Simulation summary

## Be2As2O7 (C2/c, monoclinic)
r²SCAN results
hole mass (along b): 3.3 m_e
hole mass (at 14° from [10−1]): 10 m_e
hole mass (at 3° from [101]): 10 m_e